Q: What does r2SCAN give for Cd2Hg2SSe2Te (#1)?
A: The crystal density is 6.593 g/cm3, the mean nearest-neighbor separation is 2.623 Å, the a-axis lattice constant is 6.191 Å, the unit-cell edge length b is 6.198 Å, the cell parameter along the c axis is 7.578 Å and the Hg-site bond length averaged over the 4 nearest neighbours is 2.696 Å.